Computed values

We ran r²SCAN+rVV10 on bismuth disulfide (space group C2/m, No. 12) and found that its total magnetic moment is 0.00 μB per formula unit. When Rb$_{2}$Fe$_{2}$OCl$_{6}$ (space group R$\bar{3}$m, No. 166) is calculated with r²SCAN+U, the total spin moment is 0.00 μB/formula unit. We ran r²SCAN on Hf$_{24}$Ge$_{15}$Bi (space group Imm2, No. 44) and found that its total magnetic moment is 0.00 μB per formula unit. When SeIBr (space group Pna2$_{1}$, No. 33) is calculated with r²SCAN+D4, the magnetic moment is 0.00 μB per formula unit. When YGaF6 (space group R-3) is calculated with r²SCAN+rVV10, the net magnetic moment is 0.00 μB per formula unit. When La$_{2}$SnSe$_{3}$ (space group P$\bar{4}$m2, No. 115) is calculated with HSE, the total magnetic moment is 0.00 μB per formula unit. When Ba8PtO2 (space group C2/m) is calculated with r²SCAN, the net magnetic moment is 0.93 μB per formula unit. We ran HSE on Sc$_{2}$CoSn (space group P4/mmm, No. 123) (remark: doubtful; another spin order may be lower) and found that its total spin moment is 0.99 μB/formula unit. We ran HSE on SiBCP (space group P3m1, No. 156) and found that its magnetic moment per formula unit is 0.00 μB. We ran GGA-PBE on CuSe$_{3}$S$_{6}$ (space group C2, No. 5) and found that its total magnetic moment is 0.00 μB per formula unit. When Sr$_{2}$PdTiO$_{6}$ (space group R$\bar{3}$, No. 148) is calculated with r²SCAN, the total spin moment per formula unit is 0.00 μB. We ran r²SCAN+rVV10 on ZnSiAsP (space group Cc, No. 9) and found that its net moment per formula unit is 0.00 μB.